Crystal & Space group & Method & Remark & Result \\
\hline
Th2Rh9B6 & P6/mmm & r²SCAN & - & net magnetic moment 0.00 μB per formula unit \\
B$_2$FeRh$_5$Sc$_2$ & P4/mbm & PBE & - & total magnetic moment 4.24 μB/formula unit \\
Co$_3$Mn$_5$Ni$_6$ & Cm & r²SCAN & another spin order may be lower & total magnetic moment 23.90 μB/formula unit \\
Cs$_3$F$_6$Li$_2$ & I4/mmm & r²SCAN & - & net moment 1.00 μB/formula unit \\
B$_2$NbW & Amm2 & r²SCAN & - & total magnetic moment 0.00 μB/formula unit \\
Br$_5$MnRb$_2$ & P4/mmm & r2SCAN+U & - & magnetic moment 2.0 μB per formula unit \\
CrLi$_2$O$_3$ & Immm & HSE06 & - & magnetic moment 2.00 μB/formula unit \\
Ca$_{12}$Ni$_2$Sb$_3$ & I4/mmm & r²SCAN & - & total spin moment 0.00 μB per formula unit \\